Simulation summary

tetragonal Ta2W5 (I4/mmm, No. 139); r2SCAN-L; conventional cell volume (14 atoms) 232.9 Å³
BiTaO4 (Pnna); MACE-MPA-0 (machine-learned potential); conventional cell volume 347.6 Å³; number of formula units Z 4
hcp Os; SG4; conventional cell volume 27.76 Å³; number of atoms in the cell 2; volume per atom 13.88 Å³
zinc-blende InP (F-43m); DFT (PBEsol); conventional cell volume 202.6 Å³; number of formula units Z 4